DFT results

Mg3ZnGe8 (R-3m) by AM05 => conventional cell volume (hexagonal axes) 737.5 Å³, number of atoms in the cell 36